{"compound": "ScCsSeTe", "space_group": "R3m", "method": "DFT (r2SCAN)", "unit-cell volume (hexagonal axes) [Å³]": 391.3, "number of atoms in the cell": 12, "volume per atom [Å³]": 32.61}
{"compound": "V₃PtN (vanadium platinum nitride)", "space_group": "Pm-3m", "method": "PET-OMAD-S (machine-learned potential)", "unit-cell volume (Z = 1) [Å³]": 58.67}
{"compound": "CaPdZn", "space_group": "Pnma", "method": "DFT (r2SCAN)", "unit-cell volume (Z = 4) [Å³]": 239.2}
{"compound": "Y₃CrGa₃Ge₂ (yttrium chromium gallium germanide)", "space_group": "P-62m", "method": "DFT (r2SCAN)", "unit-cell volume (9 atoms) [Å³]": 179.4}
{"compound": "Ti₂PdAu intermetallic", "space_group": "Pmm2", "method": "MACE-MPA-0 (machine-learned potential)", "unit-cell volume (Z = 1) [Å³]": 65.03}
{"compound": "V5Ag7", "space_group": "C2/m", "method": "PET-OMat-S (machine-learned potential)", "unit-cell volume (24 atoms) [Å³]": 391.5, "volume per atom [Å³]": 16.31}
{"compound": "Ba₂HgGa₂O₆ (barium mercury gallium oxide)", "space_group": "R-3m", "method": "DFT-PBEsol", "unit-cell volume (hexagonal axes) [Å³]": 557.6, "number of atoms in the cell": 33}
{"compound": "K₂AgSb (potassium silver antimonide)", "space_group": "Cmcm", "method": "HSEsol", "unit-cell volume [Å³]": 537.0, "number of formula units Z": 4, "volume per atom [Å³]": 33.56}
{"compound": "Mn₂FeCo intermetallic", "space_group": "Immm", "method": "MEAM (force field)", "unit-cell volume [Å³]": 94.31, "number of atoms in the cell": 8}
{"compound": "Mo₆Ru₃PtN₂ (molybdenum ruthenium platinum nitride)", "space_group": "R32", "method": "DFT (r2SCAN)", "unit-cell volume (hexagonal axes) [Å³]": 946.8, "number of atoms in the cell": 72, "volume per atom [Å³]": 13.15}
{"compound": "Hf₈Si (hafnium silicide)", "space_group": "I4/mmm", "method": "mBEEF", "unit-cell volume (18 atoms) [Å³]": 361.1}
{"compound": "MgAl₂Te₄ (magnesium aluminum telluride)", "space_group": "I-4", "method": "r2SCAN+rVV10", "unit-cell volume (14 atoms) [Å³]": 450.7}
{"compound": "CaPdGa₂Pb intermetallic", "space_group": "I4mm", "method": "SOGGA11", "remark": "doubtful: it relaxed to a cell whose proportions differ from the given one's by over 8%", "unit-cell volume [Å³]": 233.7, "number of atoms in the cell": 10}
{"compound": "W₃B₂ (tungsten boride)", "space_group": "P4/mbm", "method": "DFT-PBE", "unit-cell volume [Å³]": 116.4, "number of formula units Z": 2}
{"compound": "Sr₂AuHg₃ intermetallic", "space_group": "Imm2", "method": "WC", "unit-cell volume (Z = 2) [Å³]": 309.7}
{"compound": "InGaN₂ (indium gallium nitride)", "space_group": "P3m1", "method": "PBE+D3", "unit-cell volume [Å³]": 55.55, "number of formula units Z": 1}
{"compound": "SrPd2GaAs", "space_group": "P4/nmm", "method": "DFT (r2SCAN)", "unit-cell volume [Å³]": 197.6, "number of formula units Z": 2}
{"compound": "In₆P₅As", "space_group": "P3m1", "method": "GFN1-xTB (tight binding)", "unit-cell volume (12 atoms) [Å³]": 322.5, "volume per atom [Å³]": 26.88}
{"compound": "ThFe₃Al₂ intermetallic", "space_group": "Cmmm", "method": "DFT (r2SCAN)", "unit-cell volume (12 atoms) [Å³]": 198.8}
{"compound": "La4Pt2Pd2As3P", "space_group": "C2", "method": "DFT-PBEsol", "unit-cell volume [Å³]": 1029, "number of atoms in the cell": 48}
{"compound": "NiCo₂PdTe₆ (nickel cobalt palladium telluride)", "space_group": "R3", "method": "DFT (r2SCAN)", "unit-cell volume (hexagonal axes) [Å³]": 664.5, "number of atoms in the cell": 30}
{"compound": "GeSSe", "space_group": "P3m1", "method": "r2SCAN+D3(BJ)", "unit-cell volume (Z = 1) [Å³]": 63.28, "volume per atom [Å³]": 21.09}
{"compound": "HfZrO₄ (hafnium zirconium oxide)", "space_group": "R-3m", "method": "MACE-MPA-0 (machine-learned potential)", "unit-cell volume (hexagonal axes) [Å³]": 401.8, "number of atoms in the cell": 36}
{"compound": "YHf₂N₃ (yttrium hafnium nitride)", "space_group": "P-3m1", "method": "DFT (r2SCAN)", "unit-cell volume (Z = 1) [Å³]": 74.52}